Calculated properties

DFT (PBEsol) run on Cd5Zn2S6Se (space group R3m), -2% uniaxial strain parallel to [0001] finished: hole effective mass mh* harmonically averaged over directions = 0.300 m₀, strain energy = 2.520 meV per atom, σ_uniaxial (tensile > 0) = -1.570 GPa